Simulation summary

formula	space group	method	IE (monolayer) [eV]	electron affinity of the monolayer [eV]	layer thickness between outermost atomic planes [Å]	stacking period per layer in the parent crystal [Å]	shortest interlayer contact [Å]
ScAt<sub>3</sub>	C2/m	r2SCAN+rVV10	5.87	3.81	3.48	7.04	4.30